Computed values

crystal; symmetry; method; mean Bader basin volume (Y) [Å³]; mean Bader basin volume (Pt) [Å³]; mean Bader basin volume (Se) [Å³]
orthorhombic Y7Pt2Se2; Imm2; r2SCAN; 19.5; 39.8; 32.7